Simulation summary

intermetallic AgCuAl (F4̄3m) was studied in PBE, where its average DOS within approximately ±0.2 eV of the Fermi level equals 0.377 states/eV per atom and its Fermi-surface average of v_F equals 11.59 10⁵ m/s.
gamma TiAl (+1% [110] uniaxial strain) was studied in r2SCAN, where its average DOS within approximately ±0.2 eV of the Fermi level equals 0.786 states/eV per atom, its Fermi-surface average of v_F equals 4.129 10⁵ m/s, its Drude plasma energy ħω_p averaged over directions equals 5.006 eV, its product of resistivity and electron mean free path, averaged over directions equals 9.069 10⁻¹⁶ Ω m², its strain energy per atom equals 0.773 meV atom⁻¹ and its σ_uniaxial (tensile > 0) equals 1.394 GPa.